[r2SCAN] MnCoRhGa in F-43m, (110) surface, MnCoRhGa-terminated, with MnCoRhGa beneath: surface formation energy = 1.89 J/m^2
[r2SCAN+U] Rb2NiO2 in I4/mmm, (001) surface: surface formation energy = 0.22 J/m^2
[BEEF-vdW] HfTa2Nb2 in R-3m, (10-10) surface, thickness t = 10.9 Å (remark: doubtful: it includes the strain energy of another functional's geometry): surface formation energy = 2.47 J/m^2
[r2SCAN] Zr5Te6 in P-3m1, (10-11) surface: surface formation energy = 0.66 J/m^2
[r2SCAN] Sc2MnFe3 in R-3m, (10-14) surface: surface formation energy = 1.98 J/m^2
[PET-MAD-S 1.6 (machine-learned potential)] Ba2N2At in C2/c, (010) surface, thickness t = 4.4 Å: surface formation energy = 0.41 J/m^2
[SG4] InAlSe2 in I4/mcm, (100) surface, thickness t = 8.1 Å: surface formation energy = 0.12 J/m^2
[r2SCAN+rVV10] CdAs2 in I4122, (211) surface (remark: may be polar): surface formation energy = 0.79 J/m^2
[r2SCAN] B-tantalum pentoxide, (100) surface, O-terminated, with Ta beneath: surface formation energy = 1.02 J/m^2
[r2SCAN] ErPd2Ge in Pnma, (100) surface: surface formation energy = 1.48 J/m^2
[r2SCAN] alpha-zirconium monosilicide in Pnma, (110) surface: surface formation energy = 1.84 J/m^2
[r2SCAN] ZrMoC2 in P63/mmc, (10-14) surface: surface formation energy = 2.83 J/m^2